DFT results

| Compound | Symmetry | Theory | Result |
|---|---|---|---|
| C12H10N2 | Pc | r2SCAN+rVV10 | energy above the convex hull 220 meV/atom; E_coh per atom 5.18 eV/atom; mass per unit volume 1.33 g/cm3 |
| Cs3Hf2P5S18 | Cc | r2SCAN+rVV10 | Cs 5p orbital occupancy per atom 6.0; cesium 5p band centre (filled states only, valence band top at zero) -7.25 eV; Hf 5d orbital occupancy per atom 2.6; P 3p orbital occupancy per atom 2.8; S 3p orbital occupancy per atom 4.6; sulfur 3p band centre (filled states only, valence band top at zero) -2.20 eV |